Calculated properties

* ScZrRuPt [I-4m2]: PBEsol+DMFT electronic heat capacity coefficient 7.080 mJ/(mol K²)
* Rh3PtGa2 [P-3m1], in the Rh3NiGa2 lattice: PBEsol+DMFT electronic heat capacity coefficient 7.242 mJ/(mol K²)